Q: What does WC give for Cd2HgZnS4 (cadmium mercury zinc sulfide) (Cm)?
A: The cell volume is 742.7 Å³ and the number of formula units Z is 4.

Task: estimate the SevenNet-l3i5 (machine-learned potential) result for HfVN2 (hafnium vanadium nitride) (P-6m2).
Answer: unit cell volume (Z = 1) 41.17 Å³